Computed values

With r²SCAN, we obtain for Pd13Te2 in P-1 a cell volume (Z = 1) of 238.0 Å³.
Calculations on rhombohedral TlBiTeSe in #160 with r²SCAN+rVV10 yield a cell volume (hexagonal axes, Z = 3) of 384.8 Å³.
With r²SCAN, we obtain for Ba4S3O in C2/m a cell volume of 470.6 Å³ and a number of atoms in the cell of 16.
With r²SCAN, we obtain for NbVBr6 in Fm-3m a cell volume of 1112 Å³, a number of atoms in the cell of 32 and a volume per atom of 34.75 Å³.
With r²SCAN+rVV10, we obtain for Ra2SrCl6 in Immm a cell volume (18 atoms) of 585.0 Å³.
With r²SCAN, we obtain for tetragonal Zn$_2$OSe in #122 a cell volume (16 atoms) of 262.6 Å³.
With rSCAN, we obtain for MoCoIrGe in F-43m a cell volume (Z = 4) of 212.7 Å³.
With r²SCAN, we obtain for Cs2AgGaCl6 in Fm-3m a cell volume (40 atoms) of 1082 Å³.
With PET-OMAD-S (machine-learned potential), we obtain for orthorhombic MgCl$_2$ in #58 a cell volume of 128.3 Å³ and a number of formula units Z of 2.
With SevenNet-0+D3(BJ) (machine-learned potential), we obtain for monoclinic SbTe$_2$ in #12 a cell volume (24 atoms) of 747.7 Å³ and a volume per atom of 31.15 Å³.
Calculations on NHF6 in R3m with r²SCAN+rVV10 yield a cell volume (hexagonal axes, 24 atoms) of 248.2 Å³.
Calculations on tetragonal RbKBa$_2$P$_2$ in #115 with MS-B86bl yield a cell volume (6 atoms) of 236.6 Å³.
With GGA-PBE, we obtain for Zr2GaN in P63/mmc a cell volume (8 atoms) of 130.2 Å³.
Calculations on rhombohedral Cd$_4$Ta$_3$SbO$_{14}$ in #166 with r²SCAN yield a cell volume (hexagonal axes) of 836.9 Å³, a number of formula units Z of 3 and a volume per atom of 12.68 Å³.
Calculations on AgMgCuSe2 in P2/c with MACE-MPA-0 (machine-learned potential) yield a cell volume (10 atoms) of 232.5 Å³.
Calculations on tetragonal Hg$_8$Ge in #139 with PET-MAD-S 1.6 (machine-learned potential) yield a cell volume of 446.0 Å³, a number of atoms in the cell of 18 and a volume per atom of 24.78 Å³.
Calculations on tetragonal Sn$_3$Ge$_2$Si in #119 with r²SCAN+D3(BJ) yield a cell volume of 334.3 Å³, a number of formula units Z of 2 and a volume per atom of 27.85 Å³.
With DFT-LDA, we obtain for rhombohedral SnHfO$_3$ in #148 a cell volume (hexagonal axes, 30 atoms) of 488.6 Å³ and a volume per atom of 16.29 Å³.
Calculations on hexagonal VZn$_2$ in #191 with GGA-PBEsol (remark: not the ground state; doubtful) yield a cell volume of 40.32 Å³ and a number of atoms in the cell of 3.
Calculations on orthorhombic Li$_6$Sb in #71 with GGA-PBE yield a cell volume (Z = 4) of 539.3 Å³.
Calculations on Ti4Al2Sb in P4/nmm with r²SCAN yield a cell volume (Z = 2) of 242.5 Å³.
Calculations on hexagonal Ta$_2$ZrN$_3$ in #190 with r²SCAN-L yield a cell volume (Z = 2) of 144.9 Å³.
With GGA-PBEsol, we obtain for tetragonal Cd$_2$SnGeAs$_4$ in #121 a cell volume of 423.3 Å³ and a number of formula units Z of 2.
With PET-OMat-S (machine-learned potential), we obtain for Ge9C in Imm2 a cell volume of 421.8 Å³ and a number of formula units Z of 2.